Simulation summary

Crystal; Space group; System; Theory; Result
MnCoAl2; I4/mmm; double counting: fixed, kelvin: 600; r2SCAN+DMFT at 600 K with a fixed double counting; magnetic-ion PDOS normalized to the total DOS at the poorer DMFT gap edge (0 when the gap is absent or determined by a wide band) 0.00 %
rhombohedral MoIn6O12; R-3, #148; point defect S_{i}; r2SCAN, against HSE06's band edges; "acceptor CTL w.r.t. VBM 3.00 eV; deepest defect transition level, from the nearer of the VBM and CBM 1.02 eV"